Simulation summary

Sc3Pt4Zn in P4/mmm; r2SCAN meta-GGA; field gradient Vzz (Zn) 1.11 ×10²¹ V/m²; field gradient's asymmetry (Zn) 0.00; quadrupole coupling size (Zn) 3.28 MHz; highest NQR line (Zn) 0.983 MHz
Cs2TiI5 in I4mm; r2SCAN+U+rVV10; field gradient Vzz (Cs) -1.56 ×10²¹ V/m²; field gradient's asymmetry (Cs) 0.78; quadrupole coupling size (Cs) 0.130 MHz; highest NQR line (Cs) 0.026 MHz; field gradient Vzz (Ti) 11.3 ×10²¹ V/m²; field gradient's asymmetry (Ti) 0.00